| Compound | Symmetry | Functional | Result |
|---|---|---|---|
| LaHg₂ | P6/mmm, #191 | r²SCAN | cell volume V 79.53 Å³; number of atoms in the cell 3 |
| Ta₅W₄Mo | P4/mmm, #123 | PET-OMat-S (machine-learned potential) | cell volume V (10 atoms) 170.3 Å³ |
| Be2CdZnTe4 | P3m1 | HSE | cell volume V 216.3 Å³; number of formula units Z 1 |
| Mg₅ZnIn₂ | P6₃/mmc, #194 | r²SCAN | cell volume V 366.2 Å³; number of atoms in the cell 16 |